According to DFT-PBEsol, trigonal ordered Ga0.5In0.5P in P3m1 has a S(298.15 K) of 59.54 J/(mol K).